Computed values

When triclinic C15H18N2O2S [P-1, #2] is calculated with r²SCAN, the band gap Eg neglecting spin-orbit coupling (r2SCAN) is 3.17 eV.
We ran r²SCAN on tetragonal VK2RbSe4 [I-42m, #121] and found that its band gap Eg neglecting spin-orbit coupling (r2SCAN) is 1.32 eV.
We ran r²SCAN on orthorhombic C4H4Mo2N2O6 [Pbca, #61] and found that its band gap Eg neglecting spin-orbit coupling (r2SCAN) is 1.30 eV.
We ran r²SCAN on monoclinic ThCaSi2O7 [C2, #5] and found that its band gap Eg neglecting spin-orbit coupling (r2SCAN) is 5.25 eV.